Simulation summary

1. cubic Sc2O3 (Ia-3), interstitial Al: r2SCAN with HSE06 band edges zero phonon line (hole capture at charge 0) 4.56 eV, relaxation energy (hole capture at charge 0) 0.89 eV, mean phonon energy (hole capture at charge 0) 63 meV, lower bound on the Huang Rhys factor (hole capture at charge 0) 14.1, emission peak if radiative (hole capture at charge 0) 3.67 eV
2. Li5NbO5 (C2/m), Li vacancy, site 2a at 0 0 0: r2SCAN with HSE06 band edges zero phonon line (electron capture at charge 0) 3.30 eV, relaxation energy (electron capture at charge 0) 1.40 eV, mean phonon energy (electron capture at charge 0) 63 meV, lower bound on the Huang Rhys factor (electron capture at charge 0) 22.2, classical barrier to nonradiative capture (electron capture at charge 0) 0.65 eV, emission peak if radiative (electron capture at charge 0) 1.90 eV
3. double perovskite NbDySr2O6, Mg-for-Dy substitution: r2SCAN with HSE06 band edges zero phonon line (electron capture at charge 0) 3.79 eV, relaxation energy (electron capture at charge 0) 1.35 eV, mean phonon energy (electron capture at charge 0) 50 meV, lower bound on the Huang Rhys factor (electron capture at charge 0) 27.3, classical barrier to nonradiative capture (electron capture at charge 0) 1.10 eV, emission peak if radiative (electron capture at charge 0) 2.44 eV
4. Nb3LiO8 (Cmcm, no. 63), N-for-O substitution, 4c position, (x, y, z) = (0, 0.79, 0.25): r2SCAN with HSE06 band edges zero phonon line (electron capture at charge 0) 2.59 eV, relaxation energy (electron capture at charge 0) 0.90 eV, mean phonon energy (electron capture at charge 0) 68 meV, lower bound on the Huang Rhys factor (electron capture at charge 0) 13.3, emission peak if radiative (electron capture at charge 0) 1.68 eV
5. Ca2MgAs2 (Cmc21), interstitial Ca: r2SCAN+rVV10 with HSE06 band edges (remark: further charges may be stable) zero phonon line (hole capture at charge +1) 1.71 eV, mean phonon energy (hole capture at charge +1) 24 meV
6. orthorhombic ScLaO3 (Pnma, no. 62), vacant La site: r2SCAN with HSE06 band edges zero phonon line (electron capture at charge +1) 4.47 eV, relaxation energy (electron capture at charge +1) 3.39 eV, emission peak if radiative (electron capture at charge +1) 1.08 eV, emission width at 300 K (electron capture at charge +1) 1.03 eV
7. V2ZrCaO8 (I-4m2, no. 119), Cr-for-Zr substitution: r2SCAN with HSE06 band edges zero phonon line (electron capture at charge 0) 2.10 eV, relaxation energy (electron capture at charge 0) 1.17 eV, mean phonon energy (electron capture at charge 0) 65 meV, lower bound on the Huang Rhys factor (electron capture at charge 0) 17.9, classical barrier to nonradiative capture (electron capture at charge 0) 0.19 eV, emission peak if radiative (electron capture at charge 0) 0.93 eV
8. Al2Ag2Se3S (C2, no. 5), F-for-Se substitution, position 2a, x/a = 0, y/b = 0.71, z/c = 0: r2SCAN with HSE06 band edges zero phonon line (hole capture at charge -1) 1.37 eV, relaxation energy (hole capture at charge -1) 0.48 eV, mean phonon energy (hole capture at charge -1) 24 meV, lower bound on the Huang Rhys factor (hole capture at charge -1) 19.7, classical barrier to nonradiative capture (hole capture at charge -1) 0.41 eV, emission peak if radiative (hole capture at charge -1) 0.89 eV
9. orthorhombic TaLaO4, vacant La site: r2SCAN with HSE06 band edges (remark: further charges may be stable; The perfect crystal gains by a distortion that a defect or a carrier set off in the larger supercell, so it is probably unstable at 0 K, and these numbers are for the undistorted form) zero phonon line (electron capture at charge -2) 3.43 eV, relaxation energy (electron capture at charge -2) 1.48 eV, mean phonon energy (electron capture at charge -2) 56 meV, classical barrier to nonradiative capture (electron capture at charge -2) 0.64 eV, emission peak if radiative (electron capture at charge -2) 1.94 eV, emission width at 300 K (electron capture at charge -2) 0.76 eV
10. In2Se3 (Cc, no. 9), In antisite on the Se site, position 4a, x/a = 0.12, y/b = 0.42, z/c = 0.35: r2SCAN+rVV10 with HSE06 band edges (remark: further charges may be stable) zero phonon line (electron capture at charge +2) 1.29 eV, relaxation energy (electron capture at charge +2) 0.43 eV, mean phonon energy (electron capture at charge +2) 17 meV, classical barrier to nonradiative capture (electron capture at charge +2) 0.42 eV, emission peak if radiative (electron capture at charge +2) 0.86 eV, emission width at 300 K (electron capture at charge +2) 0.36 eV
11. C (Fd-3m), Na on C's site: DD-RSH-CAM zero phonon line (hole capture at charge -1) 3.62 eV, relaxation energy (hole capture at charge -1) 0.10 eV, mean phonon energy (hole capture at charge -1) 104 meV, classical barrier to nonradiative capture (hole capture at charge -1) 29.85 eV, emission peak if radiative (hole capture at charge -1) 3.51 eV, emission width at 300 K (hole capture at charge -1) 0.25 eV
12. low clinoenstatite MgSiO3, Mg antisite on the Si site, 4e Wyckoff site, (x, y, z) = (0.05, 0.16, 0.82): DFT-HSE06 zero phonon line (electron capture at charge -1) 3.83 eV, relaxation energy (electron capture at charge -1) 1.36 eV, mean phonon energy (electron capture at charge -1) 68 meV, lower bound on the Huang Rhys factor (electron capture at charge -1) 19.9, classical barrier to nonradiative capture (electron capture at charge -1) 1.13 eV, emission peak if radiative (electron capture at charge -1) 2.48 eV